PBEsol+DMFT gives NbWV2Si4 (space group Pmm2) an electronic specific heat coefficient Cel/T of 13.320 mJ/(mol K²).
r²SCAN predicts that orthorhombic Sc6CuC4 (space group Cmcm) has an energy above the convex hull of 109 meV atom⁻¹, an E_coh of 5.80 eV/atom, a N(EF) of 0.28 per eV per atom, a band-structure Sommerfeld coefficient γ_band of 7.4 mJ/(mol K²) and a D_calc of 3.84 g/cm^3.